DFT results

When Tl₄Ge₈S₃ in R3̄m, No. 166 is calculated with AMSET (on HSE06's bands), the μ_e in the photodiode is 523.8 cm2/V·s and the μ_p in the photodiode is 33.3 cm2/V·s.

When SnZrTe₄ in Cmc2₁, No. 36 (wavelength: 620, thickness: 100, diameter: 5, bias: 1.2, gap: HSE06, bands: hse06) is calculated with AMSET (on HSE06's bands), the μ_e in the photodiode is 123.1 cm2/V·s and the μ_p in the photodiode is 156.6 cm2/V·s.